formula & symmetry & functional & shear modulus [GPa] & Young's modulus [GPa] & Poisson ratio & density [g/cm³] & hydrostatic bulk modulus [GPa] & universal anisotropy index \\
\hline
manganese aluminum silicide (Mn$_6$AlSi) & P4/mmm, No. 123 & r²SCAN & 87.3 & 213 & 0.22 & 6.30 & 125 & 0.87 \\
graţianite (Bi$_2$MnS$_4$) & - & r²SCAN & 13.8 & 36.3 & 0.32 & 5.94 & 31.3 & 11 \\